Simulation summary

Compound  Symmetry  System  Functional  Result
Sc5PS4  Immm  -  r2SCAN  ΔE$_{hull}$ 9 meV per atom; cohesive energy 5.59 eV atom⁻¹; total density of states (TDOS) at E$_F$ 0.47 per eV per atom; γ$_{band}$ 11.0 mJ/(mol K²); theoretical density 3.56 g/cm3
tetragonal Al$_4$Ni$_3$Ti  I4/mmm  (100) face, thickness t = 5.8 Å  PBEsol+DMFT  electronic specific-heat coefficient γ 23.016 mJ/(mol K²)
rhombohedral CmAuAl$_4$Ge$_2$  R-3m  -  r2SCAN  ΔE$_{hull}$ 0.0 meV per atom; cohesive energy 4.15 eV atom⁻¹; total density of states (TDOS) at E$_F$ 0.18 per eV per atom; γ$_{band}$ 0.52 ×10⁻⁴ k_B/K per atom; theoretical density 7.21 g/cm3; total moment μ$_{tot}$ 7.11 μB per formula unit
cubic quadruple perovskite Mn$_7$SrO$_{12}$  -  -  r²SCAN+U  entropy of lattice vibrations at 50 K 16 J/(mol K); entropy of lattice vibrations at 100 K 74 J/(mol K); entropy of lattice vibrations at 200 K 228 J/(mol K); entropy of lattice vibrations at 298 K 370 J/(mol K); entropy of lattice vibrations at 600 K 676 J/(mol K); entropy of lattice vibrations at 1000 K 920 J/(mol K)
monoclinic GaAu$_2$Ag$_8$  C2/m  -  r2SCAN  ΔE$_{hull}$ 35 meV per atom; cohesive energy 3.00 eV atom⁻¹; total density of states (TDOS) at E$_F$ 0.27 per eV per atom; γ$_{band}$ 7.0 mJ/(mol K²); theoretical density 11.65 g/cm3; ΔE$_f$ with SOC -0.029 eV atom⁻¹
tetragonal Co$_2$RuGeSi$_2$  P4mm  -  PBEsol+DMFT  electronic specific-heat coefficient γ 17.526 mJ/(mol K²)
AuSbAs  P213  -  r²SCAN+rVV10, harmonic, at constant volume  harmonic phonon specific heat C$_{ph}$ at 298 K using the r2SCAN functional 72.3 J/(mol K)
Ti2TaSi6  C222  -  PBEsol+DMFT  electronic specific-heat coefficient γ 6.840 mJ/(mol K²)